DFT results

Calculations on TaTi2Sb in Ama2 with r2SCAN meta-GGA yield a Ti 3d orbital occupancy per atom of 3.0, a mean energy of the filled titanium 3d states measured from the Fermi level of -1.51 eV, a Ta 5d orbital occupancy per atom of 4.3, a mean energy of the filled tantalum 5d states measured from the Fermi level of -1.88 eV, a Sb 5s orbital occupancy per atom of 1.4 and a mean energy of the filled antimony 5s states measured from the Fermi level of -10.83 eV.
With r2SCAN meta-GGA, we obtain for EuFr2F4 in I4/mmm a Eu 5d orbital occupancy per atom of 0.8, a mean energy of the filled europium 5d states measured from the Fermi level of -8.00 eV, a Eu 4f orbital occupancy per atom of 6.8, a mean energy of the filled europium 4f states measured from the Fermi level of -0.15 eV, a F 2p orbital occupancy per atom of 5.7 and a mean energy of the filled fluorine 2p states measured from the Fermi level of -7.02 eV.
With r2SCAN+rVV10, we obtain for ReCs2Br5F in I4mm a Cs 5p orbital occupancy per atom of 6.0, a VBM-referenced center of mass of the occupied Cs 5p partial DOS of -7.29 eV, a Re 5d orbital occupancy per atom of 5.0, a VBM-referenced center of mass of the occupied Re 5d partial DOS of -2.86 eV, a Br 4p orbital occupancy per atom of 5.4 and a VBM-referenced center of mass of the occupied Br 4p partial DOS of -2.30 eV.
With r2SCAN+U, we obtain for Rb2VO8P2 in P212121 an O 2p orbital occupancy per atom of 5.0 and a VBM-referenced center of mass of the occupied O 2p partial DOS of -3.92 eV.
With r2SCAN+rVV10, we obtain for KRbGeSe2S in C2/m a Rb 4p orbital occupancy per atom of 6.0, a VBM-referenced center of mass of the occupied Rb 4p partial DOS of -10.16 eV, a K 3p orbital occupancy per atom of 6.0, a VBM-referenced center of mass of the occupied K 3p partial DOS of -13.00 eV, a Ge 4s orbital occupancy per atom of 1.2 and a VBM-referenced center of mass of the occupied Ge 4s partial DOS of -9.37 eV.
With r2SCAN meta-GGA, we obtain for In5La6Sr in Immm an In 5p orbital occupancy per atom of 2.1 and a mean energy of the filled indium 5p states measured from the Fermi level of -1.33 eV.
With r2SCAN meta-GGA, we obtain for Ti2Ir2Sn in P4/mbm a Ti 3d orbital occupancy per atom of 2.8, a mean energy of the filled titanium 3d states measured from the Fermi level of -2.61 eV, an Ir 5d orbital occupancy per atom of 8.0, a mean energy of the filled iridium 5d states measured from the Fermi level of -3.32 eV, a Sn 5s orbital occupancy per atom of 1.4 and a mean energy of the filled tin 5s states measured from the Fermi level of -8.16 eV.
Calculations on GaInNb4B2 in P-6m2 with r2SCAN meta-GGA yield a Nb 4d orbital occupancy per atom of 4.1, a mean energy of the filled niobium 4d states measured from the Fermi level of -2.47 eV, an In 5s orbital occupancy per atom of 1.1, a mean energy of the filled indium 5s states measured from the Fermi level of -5.46 eV, an In 5p orbital occupancy per atom of 2.1 and a mean energy of the filled indium 5p states measured from the Fermi level of -2.79 eV.